Computed values

[hybrid DFT (HSE06)] Zn2InF8 (P-1, No. 2): calculated energy band gap of an isolated layer = 0.81 eV
[hybrid DFT (HSE06)] NiRh2F11 (Iba2, No. 45): calculated energy band gap of an isolated layer = 0.43 eV
[r²SCAN+rVV10] PdPt3Te8 (C2/m, No. 12): calculated energy band gap of an isolated layer = 0.40 eV, calculated Eg,dir (monolayer) = 0.93 eV, calculated monolayer band gap with spin-orbit coupling = 0.00 eV
[r²SCAN+rVV10] BiAuO3 (Pnma, No. 62): calculated energy band gap of an isolated layer = 1.33 eV, calculated monolayer band gap with spin-orbit coupling = 1.33 eV
[hybrid DFT (HSE06)] Nb2SiTe4 (P21/c, No. 14): calculated energy band gap of an isolated layer = 0.85 eV
[hybrid DFT (HSE06)] C6H5O7PSSn2 (P-1, No. 2): calculated energy band gap of an isolated layer = 4.60 eV
[r²SCAN+rVV10] tantalum carbosulfide (Ta2CS2) (R-3m, No. 166): calculated energy band gap of an isolated layer = 0.00 eV
[hybrid DFT (HSE06)] MoNF3 (P-1, No. 2): calculated energy band gap of an isolated layer = 3.76 eV
[hybrid DFT (HSE06)] ThSe2Br2 (C2/m, No. 12): calculated energy band gap of an isolated layer = 2.95 eV